Computed values

Formula  Space group  Theory  Result
FeS  P63/mmc  HSE06 hybrid DFT  polycrystalline shear modulus in the Voigt-Reuss-Hill approximation 84.68 GPa; Hill Young's modulus E_H 211.1 GPa; elastic stiffness coefficient c11 238.9 GPa; elastic stiffness coefficient c12 90.17 GPa; elastic stiffness coefficient c13 86.60 GPa; elastic stiffness coefficient c33 245.6 GPa
Nb2WCo4Ag  Pmmm  PET-OMat-S (machine-learned potential)  polycrystalline shear modulus in the Voigt-Reuss-Hill approximation 81.12 GPa; Hill Young's modulus E_H 214.2 GPa; Poisson's ratio (Voigt–Reuss–Hill average) 0.320; polycrystalline longitudinal sound velocity 5.349 km/s; polycrystalline transverse sound velocity 2.751 km/s; θ_D^el 382.3 K
In2Al3GaP4Sb2  Cm  PET-OMat-S (machine-learned potential)  polycrystalline shear modulus in the Voigt-Reuss-Hill approximation 30.59 GPa; Hill Young's modulus E_H 77.94 GPa; highest Γ-point phonon frequency of the simulation cell 400.1 cm⁻¹; formation energy referenced to the Cm phases of InGa2P2Sb and InAl2P2Sb 0.566 meV/atom; Poisson's ratio (Voigt–Reuss–Hill average) 0.274; hardness (Vickers, empirical estimate) 4.619 GPa
CaScMn2Ge2  P-3m1  MACE-MPA-0 (machine-learned potential)  polycrystalline shear modulus in the Voigt-Reuss-Hill approximation 40.75 GPa; Hill Young's modulus E_H 97.83 GPa; elastic stiffness coefficient c11 141.3 GPa; elastic stiffness coefficient c12 44.03 GPa; elastic stiffness coefficient c13 15.47 GPa; elastic stiffness coefficient c33 83.07 GPa